Calculated properties

Formula, Symmetry, Method, Remark, Result
Sr₆Rh₂NI₃, "C2/m, #12", r²SCAN+rVV10, -, cell volume V (Z = 2) 731.3 Å³; volume per atom 30.47 Å³
SiSe₂ (silicon diselenide), "Ibam, #72", HSE06+D3, -, unit cell volume 315.1 Å³; number of formula units Z 4; volume per atom 26.26 Å³
C₂H₆Cu, "P2₁/c, #14", rVV10, -, volume of the unit cell 295.8 Å³; number of atoms in the cell 36; volume per atom 8.216 Å³
Zr₅Ti₃O₄, "Cm, #8", r2SCAN, -, cell volume 352.2 Å³; number of formula units Z 2
Ba₂NbSnO₆, "Fm3̄m, #225", MACE-MPA-0 (machine-learned potential), -, volume of the unit cell (40 atoms) 594.3 Å³; volume per atom 14.86 Å³
Hf₂VS₆, "R3̄, #148", r²SCAN+D3(BJ), -, cell volume V (hexagonal axes) 554.5 Å³; number of formula units Z 3; volume per atom 20.54 Å³
Mn₃Co₂, "C2/c, #15", PBEsol, -, unit cell volume (Z = 4) 201.5 Å³
PbGe₁₁Si₂, "R3m, #160", PET-OMat-S (machine-learned potential), -, "unit-cell volume (hexagonal axes, 42 atoms) 1031 Å³"
Cu3Au-type Pt₃Ni, -, r2SCAN, not the ground state, unit cell volume 57.28 Å³; number of atoms in the cell 4
NbNiB, Cmcm, r2SCAN, -, volume of the conventional unit cell (Z = 4) 133.1 Å³; volume per atom 11.09 Å³
Ba₂TiPbO₆, "P4/mmm, #123", optPBE-vdW, -, unit cell volume 147.6 Å³; number of formula units Z 1; volume per atom 14.76 Å³
Fe₃Co, "P2/m, #10", rev-vdW-DF2, -, unit cell volume 44.91 Å³; number of formula units Z 1; volume per atom 11.23 Å³
SrInAl₂As, "P3m1, #156", AM05, -, volume of the unit cell (5 atoms) 126.5 Å³
zinc-blende GaN, F-43m, PBEsol, -, unit cell volume (8 atoms) 90.92 Å³
LaGd₇Ga₈O₂₄, "Cm, #8", r2SCAN, -, volume of the unit cell 904.8 Å³; number of formula units Z 2
Pb₂MnSiO₆, "R3, #146", r²SCAN+U, -, conventional cell volume (hexagonal axes) 468.0 Å³; number of atoms in the cell 30; volume per atom 15.60 Å³
ScPdCuZn, "F4̄3m, #216", WC, -, unit cell volume 239.2 Å³; number of atoms in the cell 16
SrPb2Br6, R-3m, r²SCAN+rVV10, -, "volume of the conventional unit cell (hexagonal axes, 27 atoms) 959.3 Å³"
LaScC, "Pmmn, #59", PBEsol, -, volume of the conventional unit cell (Z = 2) 133.2 Å³
KCrF3, C2/m, r²SCAN+U, -, unit cell volume 291.2 Å³; number of atoms in the cell 20; volume per atom 14.56 Å³
HgSe (mercury selenide), "P3₂21, #154", PBE, doubtful, unit cell volume (6 atoms) 179.3 Å³; volume per atom 29.88 Å³
BaTeS2, P4mm, r2SCAN, -, unit cell volume 114.1 Å³; number of atoms in the cell 4
PdSi (palladium monosilicide), "Fm3̄m, #225", PW91, -, conventional cell volume (8 atoms) 130.9 Å³
Sr2CoAuP2, P-6m2, WC, -, volume of the unit cell 127.7 Å³; number of atoms in the cell 6
Ag₂NiSn, "Pm, #6", MACE-MPA-0 (machine-learned potential), -, volume of the conventional unit cell 138.6 Å³; number of formula units Z 2
TaCrMo₄, "P2/m, #10", HSE06, -, volume of the conventional unit cell 90.93 Å³; number of atoms in the cell 6; volume per atom 15.15 Å³
Ac₅Ge₈, "C2/c, #15", HSE06, -, unit cell volume 1457 Å³; number of formula units Z 4
cotunnite-type barium bromide chloride, -, r²SCAN+rVV10, -, unit cell volume 387.7 Å³; number of atoms in the cell 12
BeZnSnSiAs4, I-4, PBEsol, -, unit cell volume 347.3 Å³; number of atoms in the cell 16; volume per atom 21.71 Å³
Si₅Ge, "P2₁, #4", r2SCAN, -, unit cell volume 224.8 Å³; number of formula units Z 2
alpha-cadmium diphosphide, -, PET-OMat-S (machine-learned potential), -, unit cell volume (12 atoms) 287.8 Å³
Sb₂S, "P2₁/m, #11", r²SCAN+D4, -, volume of the unit cell (6 atoms) 193.6 Å³; volume per atom 32.27 Å³